| compound | symmetry | theory | result |
|---|---|---|---|
| Cu2FeSbO6 | P1 | r2SCAN+U | shortest Cu–O distance 1.93 Å; shortest Fe–O distance 1.95 Å; shortest Sb–O distance 1.95 Å |
| SnSe | I4/m | r2SCAN+rVV10 | shortest Sn–Se distance 2.70 Å |
| Ni2ZnB | C2/m | r2SCAN | dNN(B–B) 1.86 Å; shortest Ni–B distance 1.99 Å; shortest Zn–B distance 2.48 Å |
| Sr3Ir2Ge2 | Pbcm | r2SCAN | shortest Ir–Ge distance 2.54 Å; shortest Sr–Ir distance 3.04 Å; shortest Sr–Ge distance 3.06 Å |
| (O2)Mn2F9 | C2/c | r2SCAN+U+rVV10 | dNN(O–O) 1.13 Å; shortest Mn–F distance 1.73 Å |
| Nb3Mo2Ru | Cmmm | r2SCAN | shortest Nb–Mo distance 2.76 Å; shortest Nb–Ru distance 2.76 Å |
| ZrNi4Ga | F-43m | r2SCAN | dNN(Ni–Ni) 2.37 Å; shortest Ni–Ga distance 2.79 Å; shortest Zr–Ni distance 2.79 Å |
| Nb2Se2ICl | Imm2 | r2SCAN+rVV10 | shortest Nb–Se distance 2.50 Å; shortest Nb–Cl distance 2.71 Å; shortest Nb–I distance 3.00 Å |
| CrIrI6 | C2 | r2SCAN+U+rVV10 | shortest Ir–I distance 2.68 Å; shortest Cr–I distance 2.73 Å |
| TiTa5Mo6 | Immm | r2SCAN | shortest Ta–Mo distance 2.76 Å; shortest Ti–Mo distance 2.78 Å |
| Bi2SeS2 | Immm | r2SCAN+rVV10 | shortest Bi–S distance 2.80 Å; shortest Bi–Se distance 2.92 Å |
| Rb2Au3Sn2 | P2_1/c | r2SCAN | shortest Au–Sn distance 2.64 Å; shortest Rb–Au distance 3.46 Å |
| TiNbNi2 | P4/mmm | r2SCAN | shortest Ti–Ni distance 2.49 Å; shortest Nb–Ni distance 2.76 Å |
| Mg3Ag2Ga9 | Immm | r2SCAN | dNN(Ga–Ga) 2.49 Å; shortest Ag–Ga distance 2.70 Å; shortest Mg–Ag distance 3.01 Å; shortest Mg–Ga distance 3.02 Å |
| Ba2ZnBi3 | Pmm2 | r2SCAN+rVV10 | shortest Zn–Bi distance 2.70 Å; dNN(Bi–Bi) 3.20 Å; shortest Ba–Bi distance 3.58 Å |
| C17H16Cl2N2 | P-1 | r2SCAN+rVV10 | shortest C–H distance 1.08 Å; shortest C–N distance 1.27 Å; dNN(C–C) 1.38 Å; shortest C–Cl distance 1.74 Å |